Calculated properties

crystal & symmetry & system & method & remark & result \\
\hline
Bi5 Mg2 Rh1 & Cmcm & - & r²SCAN+rVV10 & - & real part of the dielectric function at 633 nm -6.0; Im(ε) at 633 nm 27 \\
Na1 P2 S6 Tb1 & P-1 & temperature: 300 K & DFT-r2SCAN & - & Λ_median of heat-carrying phonons 18 nm; median group velocity of heat-carrying phonons 2.2 km/s; median relaxation time of heat-carrying phonons 7.2 ps \\
Co1 Cs1 La1 O4 & P21/m & - & r²SCAN+U shifted to the HSE06 gap & - & long-wavelength index of refraction 1.90; ε_inf 3.62; 589 nm refractive index 1.98; optical anisotropy Δn in the long-wavelength limit 0.129; optical birefringence at 589 nm 0.156; Abbe number V_d 14 \\
Ca1 Ni4 O8 & R-3m & +1% (0001) biaxial strain & mBEEF & - & largest atomic spin magnetic moment 1.636 μB \\
TiRh2Si & I4/mmm & (100) surface, 5.9 Å film & HSE12s+SOC & doubtful: it includes the strain energy of another functional's geometry & surface formation energy 2.51 J m-2 \\
In2 Li2 Sn1 & P-3m1 & - & r²SCAN+rVV10 & - & plasma frequency along the a axis 6.70 eV; ω_p,b 6.70 eV; plasma frequency ω_p along c 6.38 eV; maximum directional plasma frequency ω_p,max 6.70 eV \\
Ir2 Mg1 Sc4 Zn1 & R-3m & - & DFT-r2SCAN & - & interband ε_2 at 3 eV 12; interband ε_2 at 5 eV 9.9 \\
Cu4 Pt1 Si1 & C2/m & - & DFT-r2SCAN & - & 450 nm reflectance 46 %; 550 nm reflectance 59 %; 633 nm reflectance 66 %; 650 nm reflectance 67 % \\